monoclinic ZrO2 [P21/c], Ca on Zr's site next to Ga on Zr's site by HSE06 (remark: the host may rearrange around Ca_Zr–Ga_Zr(-1); a level of Ca_Zr–Ga_Zr may be missing) → total spin moment for q = -1 0 μB
Y2AuSn [Amm2] by r²SCAN → per-atom electron population of the occupied Y(4d) states 2.0, centre of gravity of the occupied Y 4d states with respect to the Fermi energy -2.17 eV, per-atom electron population of the occupied Au(5d) states 9.5, centre of gravity of the occupied Au 5d states with respect to the Fermi energy -5.00 eV, per-atom electron population of the occupied Sn(5s) states 1.4, centre of gravity of the occupied Sn 5s states with respect to the Fermi energy -7.64 eV